Computed values

1. NbOIBr2 (space group C2): SevenNet-l3i5+D3(BJ) (machine-learned potential) min. optical phonon freq. at Γ (imag. as negative) 29.12 cm^-1
2. C2Cl4S2 (space group P21/c), external pressure of 6 GPa: DD-RSH-CAM calculated Eg (direct) 4.929 eV
3. Mg4RhPtSn2 (space group P-6m2): DFT-r2SCAN absorption cross section per particle volume (C_abs/V) for a small sphere immersed in water, 400 to 700 nm 16 μm²/μm³, absorption cross section per particle volume (C_abs/V) for a small sphere immersed in water, 700 to 1350 nm 5.8 μm²/μm³
4. Mg3WN3 (space group Cmcm): DFT-r2SCAN Im ε_inter at ħω = 0.5 eV 0.22, Im ε_inter at ħω = 0.75 eV 1.6, Im ε_inter at ħω = 1 eV 4.5, Im ε_inter at ħω = 1.25 eV 5.5, Im ε_inter at ħω = 1.5 eV 6.8, Im ε_inter at ħω = 2 eV 7.0
5. Ti3Te5 (space group P-1), point defect S_Te (site 4 of 5), 1 of 20 replaced: DFT-PBEsol near-Fermi-level density of states (DOS, window half-width ≈ 0.4 eV) 0.655 states/eV per atom
6. LiMnSb (space group P4/nmm), Sn substituting for Sb, 1 in 8: DFT-PBEsol (remark: doubtful) total spin magnetic moment of the cell 0.000 μB, largest local magnetic moment (spin contribution) 3.735 μB
7. Ti2Ni2Zn (space group P4/mbm): DFT-r2SCAN (remark: metallic, and in good metals electrons carry most of the heat) B/G ratio 2.56, longitudinal sound velocity 5.91 km/s, speed of sound (transverse waves) 2.99 km/s, Debye-averaged speed of sound 3.35 km/s, TD 418 K, minimum lattice thermal conductivity 1.2 W/(m·K)
8. Ag2CdSnSe2S2 (space group Fmm2), point defect V_Ag^0, silver-rich environment: r2SCAN+rVV10 E_form 0.58 eV
9. Mg5Ir6Sn (space group Cmmm): DFT-r2SCAN Im ε_inter at ħω = 0.5 eV 38, Im ε_inter at ħω = 0.75 eV 10, Im ε_inter at ħω = 1 eV 4.8, Im ε_inter at ħω = 1.25 eV 4.2, Im ε_inter at ħω = 1.5 eV 5.8, Im ε_inter at ħω = 2 eV 13
10. LaSn3(100)/Ba2ZnAs2(010) junction: r2SCAN+rVV10 (remark: this method failed a lab check: work of separation) work of separation (WoS) 1.00 J/m^2
11. Sr3SnAs4 (space group Pnma), As vacancy, site 4c at 0.18 0.25 0.79, in the growth that favours it most: r2SCAN+rVV10 with HSE06 band edges (remark: further charges may be stable) formation energy (charge +1, Fermi level at VBM) 0.34 eV, formation energy (charge -1, Fermi level at VBM) 2.30 eV
12. Nb6MoRu5 (space group Immm): DFT-r2SCAN ρλ product along the least favorable axis 15.9 ×10⁻¹⁶ Ω m²
13. Ca2Ni3IrSn4 (space group P-4m2): DFT-r2SCAN ΔEf -0.42 eV/atom
14. YTeF (space group Cmcm): SG4 harmonic average of the effective mass of holes over crystal directions 0.396 m_e
15. Al0.5In0.5P–In0.125Al0.375Ga0.5As heterointerface (substrate: GaAs(110)): HSE06+SOC VBM of Al0.5In0.5P relative to In0.125Al0.375Ga0.5As -0.629 eV, calculated Eg(In0.5Al0.5P) 2.168 eV, calculated Eg(In0.125Al0.375Ga0.5As) 1.700 eV
16. amorphous In11Sb34Te55: r2SCAN+rVV10 (remark: a learned potential made the glass; its conductivities tend to be high) 300 K min. thermal conductivity (Cahill-Pohl) 0.24 W/(m·K), Cahill-Pohl minimum thermal conductivity at high temperature 0.24 W/(m·K), longitudinal sound velocity vl 2.29 km/s, transverse elastic wave velocity 1.20 km/s
17. NdBiO3 (space group R3c): Boltzmann equation in r2SCAN r2SCAN BTE coherent share of κ_lat at 300 K 11.25 %, ratio of largest to smallest principal lattice thermal conductivity at 300 K from the phonon Boltzmann equation at the r²SCAN level 1.24, lattice thermal conductivity along the least conductive direction at 300 K (BTE, r2SCAN) 2.67 W/(m·K), mean phonon Γ/ω (r2SCAN, 300 K) 3.8 %, lattice thermal conductivity (κxx + κyy + κzz)/3 at 300 K (r2SCAN, BTE) 3.10 W/(m·K)
18. InVTe3 (space group P21/m): DFT-HSE06 calculated electronic band gap 0.72 eV
19. Be2(BO3)Cl (space group R-3c): DFT-r2SCAN ΔEf -2.60 eV/atom
20. La3RhCu2In3 (space group P-62m): DFT-r2SCAN shear modulus 20.5 GPa, Young's modulus 56.0 GPa, Poisson's ratio 0.36, calculated density 7.78 g/cc, bulk modulus 66.2 GPa, universal anisotropy 2.5
21. C16H12N2O8 (space group P-1): r2SCAN+rVV10 distance to the convex hull 406 meV/atom, cohesive energy 5.08 eV/atom, calculated density 1.67 g/cc
22. Ag4Au2In3 (space group P-1): DFT-r2SCAN Im ε_inter at ħω = 3 eV 7.5, Im ε_inter at ħω = 5 eV 3.2
23. Mg5Pd (space group P4/mmm): DFT-r2SCAN absorption cross section per particle volume (C_abs/V) for a small sphere immersed in water, 400 to 700 nm 9.0 μm²/μm³, absorption cross section per particle volume (C_abs/V) for a small sphere immersed in water, 700 to 1350 nm 2.1 μm²/μm³
24. Al6C3N2 (space group R-3m), Si on N's site, in the growth that favours it most: r2SCAN with HSE06 band edges ΔHf (EF = E_VBM + Eg/2) 3.24 eV
25. BaLaAuSi3 (space group Fmmm): DFT-r2SCAN K0 76 GPa
26. Au6Zn8Ga (space group R-3): DFT-r2SCAN unscreened plasma energy of the conduction electrons 6.24 eV, smallest principal Drude plasma energy ħω_p 5.55 eV, position of the lowest plasmon resonance 10.98 eV, −ε1/ε2 at 633 nm 0.43, solar-weighted absorptance of an optically thick sample 30 %, VLT (10 nm film) 23 %
27. GdCu2Sn2 (space group P4/nmm), (100)-oriented surface, GdCu2Sn2 termination above GdCu2Sn2: DFT-r2SCAN half the trace of the surface stress tensor (tensile positive) 2.1 N/m
28. Mo2CoNiPt3 (space group Cm): DFT-r2SCAN largest atomic magnetic moment 1.85 μB, magnetic polarization J 0.00 T, magnitude of the spin polarisation P at the Fermi energy 0.00 %, energetic preference for ferromagnetism over the lowest-lying alternative ordering -17 meV per magnetic atom
29. Gd3NbO4S3 (space group Pna21): DFT-r2SCAN dNN(Nb–O) 1.90 angstrom, dNN(Gd–O) 2.27 angstrom, dNN(Nb–S) 2.60 angstrom, dNN(Gd–S) 2.76 angstrom
30. Sc2GaF9 (space group P-3m1): DFT-r2SCAN density of states effective mass for electrons 16 m_e, conduction band effective density of states Nc at 300 K 1.7e+21 per cm³, CB1–CB2 separation 0.00 eV, hole effective mass mh* 3.9 m_e, valence-band density-of-states effective mass 17 m_e, effective DOS Nv (T = 300 K) 1.7e+21 per cm³
31. PbPtTeO6 (space group P-31c): DFT-r2SCAN K0 111 GPa
32. ordered Fe2In0.5Ga0.5 (space group P-3m1), superlattice with a 1 + 1 repeat: PBEsol+DMFT largest screened d-shell local moment in the paramagnetic phase 1.906 μB, max. d-shell μ_inst 2.369 μB